Computed values

r2SCAN+rVV10 gives orthorhombic chromium antimony trisulfide in Pnma, orthorhombic a unit cell volume of 406.4 Å³ and a number of formula units Z of 4.
PET-OMat-S+D3(BJ) (machine-learned potential) gives stannite-type copper cadmium tin selenide a conventional cell volume (Z = 2) of 388.2 Å³ and a volume per atom of 24.26 Å³.
PET-OMAD-S (machine-learned potential) predicts that B2 MgAg has a volume of the conventional unit cell (2 atoms) of 35.30 Å³ and a volume per atom of 17.65 Å³.
DFT (r2SCAN) gives MoSi2-type Ti2Pd in I4/mmm a conventional cell volume of 95.58 Å³ and a number of formula units Z of 2.